Boltzmann equation in PET-MAD, on a structure that the potential relaxed and DFT didn't predicts that InSb-I (temperature: 300) has a phonon ⟨Γ/ω⟩ at room temperature (MLIP, BTE) of 0.98 %, a ratio of coherences' conductivity κC to total lattice thermal conductivity at room temperature (Boltzmann equation, machine-learned force field) of 1.12 %, a τ_4ph⁻¹/τ_tot⁻¹ for heat-carrying phonons at room temperature (machine-learned potential, Boltzmann equation) of 20.8 % and a κ-weighted median phonon MFP (MLIP, BTE, 300 K) of 292.7 nm.